Calculated properties

β-PbF2 / PBE (remark: doubtful) / static dielectric constant κ: 32.6 [lab value: static permittivity 29.3 (cubic, temperature doubtful, printed as about 20 K)]
antifluorite Rb2S / r2SCAN+rVV10 / electron effective mass m*: 0.35 mₑ
InB2N2P (P3m1) / MACE-MPA-0 (machine-learned potential) (remark: without LO-TO splitting) / highest optical phonon frequency at Γ: 1060 cm^-1
hcp Ag (P6_3/mmc), (0001) biaxial strain, ε = +1% / r²SCAN / electronic DOS in a window of about ±0.2 eV centered on the Fermi energy: 0.277 states/eV per atom / average electron speed at the Fermi level: 13.75 10⁵ m/s / direction-averaged Drude plasma frequency: 9.152 eV / basal-plane Drude plasma energy ħω_p: 9.109 eV / c-axis Drude plasma frequency: 9.238 eV / directionally averaged resistivity–mean free path product: 8.521 10⁻¹⁶ Ω m² [lab value: unstrained Ag (Fm-3m): plasma energy 9.2 eV (optical constants), plasma energy 9.02 eV (Drude fit to optical data)]
NaZnP (P4/nmm) / r²SCAN / large-polaron mass m_pol (holes): 0.539 mₑ / electron Fröhlich coupling constant α: 0.73 / Eb of the large electron polaron: 26.1 meV / Fröhlich αh: 1.03 / binding energy of the large hole polaron: 36.9 meV / mean LO-phonon energy ELO: 36 meV
CsCl-type ThBi / r2SCAN, from the optical spectrum / plasma frequency ωp of the free electrons: 3.28 eV
CsFeO2 (P212121), transition: Néel / r2SCAN linear response, mean field / Néel temperature in the mean-field approximation (linear response): 1652 K
K4TeSe (P4/mmm) / r²SCAN / volume: 41.6 Å³/atom